DFT results

WOSBr6 (P1) by r2SCAN+rVV10 -> unit cell volume (Z = 1) 244.6 Å³, volume per atom 27.18 Å³
gamma-dinickel orthosilicate by PET-OMat-S (machine-learned potential) -> unit cell volume (56 atoms) 535.6 Å³
CdIn4As4S (R3m) by r2SCAN -> cell volume (hexagonal axes, Z = 3) 838.6 Å³
Rb2InBiCl6 (R3) by vdW-DF3-opt1 (remark: doubtful: it relaxed to a cell whose proportions differ from the given one's by over 8%) -> volume of the unit cell (hexagonal axes, Z = 3) 984.9 Å³, volume per atom 32.83 Å³
TiCuSi (P63/mmc) by HSE06 -> cell volume V 81.33 Å³, number of formula units Z 2
WMo3 (P4/mmm) by PW91 -> unit cell volume 63.59 Å³, number of formula units Z 1
ScLiSe2 (P-421m) by r2SCAN -> volume of the unit cell 168.7 Å³, number of atoms in the cell 8, volume per atom 21.08 Å³
tellurium (P41) by rVV10 -> cell volume 143.8 Å³, number of atoms in the cell 4